Computed values

According to r²SCAN, Np3Se4 in I-43d, no. 220 has an electronic density of states at the Fermi level N(E_F) of 0.45 per eV per atom. According to r²SCAN, Ga3B2Sb5 in R3m, no. 160 has a frequency of the lowest Γ-point optical mode (negative values denote imaginary frequencies) of 38.30 cm⁻¹, an average lattice thermal conductivity at 300 K of 20.59 W m-1 K-1, a 300 K lattice thermal conductivity (LTC) transverse to the c axis of 23.68 W m-1 K-1 and a κ_l,avg (300 K, no isotope scattering) of 21.43 W m-1 K-1. At the r²SCAN level, NdAlH6 in R-3m, no. 166 (remark: has imaginary modes) shows an ion-clamped dielectric constant of 5.96, a RI of 2.44, a double refraction of 0.018, a sub-bandgap reflectance of 0.175, an electronic polarisability of 11.0 Å³ per formula unit and a highest LO frequency of the IR-active modes of 1590 cm⁻¹. At the HSE06 level, CaFeF4 in C2/c, no. 15 shows a calculated energy band gap of 4.0 eV. According to PET-OMAD-S (machine-learned potential), MgCd4S5 in R3m, no. 160 (remark: without LO-TO splitting) has a highest optical phonon frequency at Γ of 364 cm⁻¹. At the r2SCAN+DMFT at 600 K with no U on the anions and a fixed double counting level, CoFe2S4 in Imma, no. 74 (double counting: fixed, bands: r2scan, kelvin: 600, wavelength: 5000) shows a PM-phase bandgap E_g in the DMFT calculation of optical spectra of 0.0 eV, a R(5000 nm) from DMFT of 81 %, an optical absorption coefficient α at λ = 5000 nm (DMFT) of 23.2 per μm, a conductivity spectral weight from 0 to 0.5 eV in DMFT, normalised to its band-theory value of 60 %, an α_sol (flat surface, DMFT) of 52 % and a visible light transmittance of a 10 nm metal film (DMFT) of 35 %. According to r2SCAN shifted to the HSE06 gap, BaGeSi3O9 in P-6c2, no. 188 has a refractive index in the long-wavelength limit of 1.64, an ion-clamped dielectric constant of 2.70, a RI at 589 nm of 1.66, an optical birefringence (λ → ∞) of 0.014, a refractive-index anisotropy at 589 nm of 0.015 and an Abbe number V_d of 76. According to r2SCAN+U, Li3Co2GaO6 in P-3m1, no. 164 has an O 2p electron count per atom (filled states) of 5.1 and an oxygen 2p band centre (filled states only, valence band top at zero) of -3.13 eV. According to r²SCAN, Ba4SrAg2 in P21/m, no. 11 has a μ_0M_s of 0.020 T and a P(E_F) of -10 %. At the PBEsol level, EuCuSb in P63/mmc, no. 194 shows an EPC constant λ for minority-spin electrons of 0.016 and a transport e-ph coupling strength of minority-spin electrons of 0.016. According to r²SCAN, W2RhPt2 in C2/m has a real part ε_1 of the complex permittivity for 633 nm light of -2.1 and an imaginary part of the dielectric function at 633 nm of 28. At the r²SCAN level, ScAu2Si in Cmcm, no. 63 shows an average Bader volume of Sc of 11.2 Å^3, an average Bader volume of Au of 22.4 Å^3 and an average Bader volume of Si of 14.1 Å^3. According to r²SCAN, ScZrFeNi in P4mm has a net magnetization of 0.2 μB per atom. At the r2SCAN+rVV10 level, C13H18N4S in P-1 shows a ΔE_hull of 190 meV per atom, a cohesive energy per atom of 4.61 eV/atom and a ρ of 1.34 g/cm³. At the r2SCAN with spin–orbit coupling level, ramsdellite TiO2 in Pnma shows a VB spin splitting of 0.00 meV, a valence-band linear Rashba/Dresselhaus spin-splitting coefficient of 0.00 eV Å, a conduction-band spin splitting of 0.00 meV and a spin-splitting coefficient α for conduction electrons of 0.00 eV Å. At the PET-OMat-S (machine-learned potential) level, NaIrS2 in R3m, no. 160 shows a formation energy of -0.7 eV/atom. According to r²SCAN, Sn2CN4 in Aea2, no. 41 (uniaxial strain ε = +1.2% along [001]) has an a of 6.239 Å, a unit cell dimension b of 15.11 Å, a c-axis length of 5.707 Å, a ρ of 3.772 g/cm³, a mean distance to the closest neighbouring atom of 1.674 Å and a minimum first-shell distance around N of 1.215 Å. According to r²SCAN, Sc2GaBi in Cmcm has an average Bader volume of Sc of 12.9 Å^3, an average Bader volume of Ga of 28.8 Å^3 and an average Bader volume of Bi of 39.8 Å^3. According to r²SCAN, Sc4Zr in I4/m, no. 87 has a ρ of 3.68 g/cm³. At the r2SCAN shifted to the HSE06 gap level, CaBeB14 in Imma, no. 74 shows a refractive index in the long-wavelength limit of 2.94, an ion-clamped dielectric constant of 8.65, a RI at 589 nm of 3.12, an optical birefringence (λ → ∞) of 0.059, a refractive-index anisotropy at 589 nm of 0.074 and a threshold energy for direct absorption of 1 per micrometer of 2.77 eV. At the r²SCAN level, EuGaTeO6 in P-31c, no. 163 shows a ΔE_hull of 0.0 meV per atom, a cohesive energy per atom of 4.74 eV/atom, a ρ of 6.48 g/cm³ and a heat of formation with spin-orbit effects included of -2.040 eV/atom. At the N12 level, MgGePAs in R3m shows an average volume per atom of 23 Å3/atom. At the r2SCAN with HSE06 band edges level, N_i in Zr2N2Se in P63/mmc, no. 194 shows a (+1/0) defect level above the top of the valence band of 0.32 eV, a (+1/0) defect level below the bottom of the conduction band of 0.84 eV, a (0/-1) defect level above the top of the valence band of 0.71 eV, a (0/-1) defect level below the bottom of the conduction band of 0.45 eV, a (-1/-3) defect level above the top of the valence band of 0.98 eV and a (-1/-3) defect level below the bottom of the conduction band of 0.17 eV. At the r2SCAN+rVV10 with HSE06 band edges level, W5Si3(101) [I4/mcm] on a SiO2(10-10) [P3221] substrate, lattice match 3 (remark: this method failed a lab check: a barrier's change between two metals on one substrate) shows a Schottky barrier Φ_n of 3.35 eV and a Schottky barrier Φ_p of 4.51 eV. At the HSE06 level, C26H16N8O4 in P-1 shows a calculated E_g (direct) of 2.29 eV and a calculated band gap in the presence of spin-orbit coupling of 2.15 eV. At the r²SCAN level, Rh7Ir5 in Cmmm, no. 65 shows an electronic density of states at the Fermi level N(E_F) of 1.10 per eV per atom. At the HISS level, a (001) slab of CrRh2Te4 in C2/m, no. 12 (film 11.8 angstroms in thickness) (remark: doubtful: it includes the strain energy of another functional's geometry) shows an E_surf of 1.3 J/m^2. At the r²SCAN level, Y6Cu2Au in Immm, no. 71 shows an average volume per atom of 25 Å3/atom. At the r²SCAN level, TmNiGe in Pnma shows a room-temperature resistivity of 34 μΩ-cm. At the r²SCAN level, FrNp2O6 in P-1, no. 2 shows an average volume per atom of 20 Å3/atom. At the PBEsol level, In3O4 in Fd-3m, no. 227 shows a logarithmic average phonon frequency ω_log of 13.4 meV, an intrinsic London penetration depth of 104 nm, a coherence length ξ of the defect-free superconductor of 9 nm, a Fermi-surface variation of the superconducting energy gap Δ of 23 % and a λ_ep⟨(ħω)²⟩ of 645 meV². At the r²SCAN level, a (100) slab of Sr7PdGa16Te16Se16 in C2, no. 5 shows an E_surf of 0.2 J/m^2.